* Cu₂In₂Te₃S (C2, No. 5): HSE06 with spin-orbit coupling calculated E_gap 0.82 eV